{"formula": "In2Se3-oct/indium monoselenide vdW heterojunction", "xc": "r2SCAN+rVV10 with HSE06 band edges", "electron barrier from the lower sheet into the upper [eV]": -1.214}